DFT results

r²SCAN+rVV10 predicts that LiAsF6·3H2O in P6_3mc has a H quadrupolar coupling magnitude of 0.287 MHz, a maximum hydrogen nuclear quadrupole resonance (NQR) frequency of 0.223 MHz, an electric field gradient Vzz at As of 0.21 ×10²¹ V/m², an EFG asymmetry parameter η at the As site of 0.00, an As quadrupolar coupling magnitude of 1.60 MHz and a maximum arsenic nuclear quadrupole resonance (NQR) frequency of 0.800 MHz.